Calculated properties

SrScPt2Ga2 (P-3m1) was studied in r2SCAN, where its unit-cell volume (Z = 1) equals 124.0 Å³. YPtAs (P6$_3$mc) was studied in r2SCAN, where its volume of the conventional unit cell equals 121.5 Å³ and its number of formula units Z equals 2. Within SCAN, TaVPd$_2$Al$_2$ (P$\bar{4}$m2) is found to have a unit cell volume of 102.6 Å³, a number of formula units Z of 1 and a volume per atom of 17.09 Å³. Within r2SCAN, Zr$_8$In (I4/mmm) is found to have a unit cell volume of 414.0 Å³, a number of atoms in the cell of 18 and a volume per atom of 23.00 Å³.